Within r²SCAN, orthorhombic Ba5B3O9CN (No. 20) is found to have a refractive index for light polarized along the a axis of 1.759, a n (E ∥ b) of 1.767 and a refractive index for light polarized along the c axis of 1.740.